First-principles data

r2SCAN+U+rVV10 gives triclinic FePtCl6·6H2O (P-1) a formation energy of -1.0 eV/atom.